Calculated properties

A neutral lanthanum-on-copper antisite (La_Cu) in Cu4InLa (F-43m) (24-atom cell, chemical potentials of the pure elements) was studied in DFT-PBEsol, where its formation energy equals 2.35 eV.

The Mo 3d core level of MoSn2 (P6222) (reference: molybdenum, in space group 229) was studied in DFT-r2SCAN, where its binding energy relative to the Fermi level equals 227.35 eV, its core-electron binding energy shift (ΔCEBE) equals -0.55 eV, its core-level binding energy shift due to initial-state effects equals -0.36 eV and its screening contribution to the core-level shift equals -0.19 eV.

CdHfScZn (P4mm) was studied in DFT-r2SCAN, where its electronic density of states near the Fermi level (within about 0.2 eV) equals 0.714 states/eV per atom, its ⟨vF⟩ equals 2.845 10⁵ m/s, its intraband plasma frequency ωp (isotropic average) equals 3.192 eV, its in-plane Drude plasma frequency equals 3.227 eV, its c-axis Drude plasma frequency equals 3.120 eV and its orientation-averaged ρλ product equals 17.82 10⁻¹⁶ Ω m².

Within DFT-HSE06, AsB (P63mc) (temperature: 300) is found to have a BTE-calculated κ_latt in the direction of easiest heat flow at 300 K (DFT-HSE06) of 1201.44 W/(m K), a mean phonon thermal conductivity κph at 300 K for isotopically pure material (Boltzmann transport, HSE06) of 1205.23 W/(m K), a proportion of heat-carrying phonon scattering due to 4-phonon interactions at 300 K (Peierls-Boltzmann equation, HSE06 hybrid functional) of 22.7 %, a κ-weighted median phonon MFP (HSE06, BTE, 300 K) of 1083.8 nm, a lattice thermal conductivity along the a axis at 300 K from the Boltzmann transport equation with HSE06 of 1201.44 W/(m K) and a BTE-calculated LTC along the b axis at 300 K using HSE06 of 1201.44 W/(m K). In experiments on AsB (F-43m), the thermal conductivity is 1000 W/(m K).

Within DFT-PBEsol, GeLi2Se2Te (Imm2) is found to have a vt (polycrystal) of 1.389 km/s and a ΘD (elastic) of 159.1 K.

BaCa3Cu (Pm-3m) was studied in DFT-r2SCAN, where its Ba 5d partial density of states at the Fermi level per eV per Ba atom equals 0.96, its Ca 3d partial density of states at the Fermi level per eV per Ca atom equals 0.40 and its Cu 3d partial density of states at the Fermi level per eV per Cu atom equals 0.039.

Within r²SCAN+rVV10, the ordered AlAs0.5P0.5(110) surface (I-42d) is found to have an E_surf of 1.07 J/m².

Within DFT-r2SCAN, Au3Ga8Sr3 (C2/m) is found to have a lightness in the CIE L*a*b* color space of 83, a CIE a* of 1, a CIELAB yellow-blue coordinate b* of 3 and a metric chroma C*ab of 3.

Within DFT-r2SCAN, OPt2Zr4 (I4/mmm) is found to have a bare Drude plasma energy of 2.29 eV, a lowest of the three principal unscreened plasma energies of 1.55 eV, a lowest plasmon excitation energy of 13.58 eV, an absorptance averaged over the solar spectrum in the opaque limit of 46 %, a T_lum (film thickness 10 nm) of 24 % and a hyperbolic window width of 0.00 eV.

Br6LiPuRb2 (P21/c) was studied in r²SCAN+rVV10 shifted to the HSE06 gap, where its refractive index in the long-wavelength limit equals 1.71, its ε∞ equals 2.94, its refractive index at 589 nm equals 1.74, its optical anisotropy Δn in the long-wavelength limit equals 0.006, its optical anisotropy Δn (589 nm) equals 0.006 and its Abbe number (νd) equals 42.

AgPbS3Y (C2/m) was studied in r²SCAN with spin–orbit coupling, where its r2SCAN band gap with spin-orbit coupling equals 1.24 eV.

Within DFT-HSE06, pyrochlore Lu2Ge2O7 (Fd-3m) is found to have a computed E_gap of 5.30 eV.

Within DFT-r2SCAN, Ir3Ti4V (I4/mmm) is found to have a K0 of 220 GPa.

Within DFT-r2SCAN, AlIr4Sc2Si3 (P-4m2) is found to have an avg. Im ε_inter for λ from 800 to 2500 nm of 32.

Within DFT (LDA), YVN2 (R-3m) (on the lattice of YTaN2) is found to have a (ρλ)_ab of 12.81 10⁻¹⁶ Ω m² and a ρ0 × λ (∥ c) of 19.36 10⁻¹⁶ Ω m².

Ag3Au6Pd2 (C2/m) was studied in DFT-r2SCAN, where its NN Ag–Au separation equals 2.83 Å and its NN Pd–Au separation equals 2.84 Å.